First-principles data

r²SCAN run on TcH2 (space group Fm-3m, cubic) finished: total spin moment = 0.00 μB per formula unit